First-principles data

Au6SiBi2 (Fm-3m); DFT (r2SCAN); CIELAB lightness L*: 86; CIELAB a*: -2; b* (CIELAB color): 5; chroma C*: 5
Li4SrCaSi2O8 (Pbcm); DFT (r2SCAN); rms displacement of Li along the a axis at 298 K: 0.097 Å; root mean square displacement (RMSD) of Li along the crystallographic b axis at 298 K: 0.101 Å; u_rms,∥c(Li, 298 K): 0.098 Å; rms displacement of Sr along the a axis at 298 K: 0.074 Å; root mean square displacement (RMSD) of Sr along the crystallographic b axis at 298 K: 0.080 Å; u_rms,∥c(Sr, 298 K): 0.104 Å
CuAg₃O₂ (R3̄m, rhombohedral), (112̄0)-oriented surface, a half layer of Ag termination above AgCuO₂; DFT (r2SCAN); E_surf: 0.6 J/m2
AlNi₂Si₂ (P3̄m1, trigonal); DFT-PBEsol (remark: without LO-TO splitting); highest optical phonon frequency at Γ: 411 cm⁻¹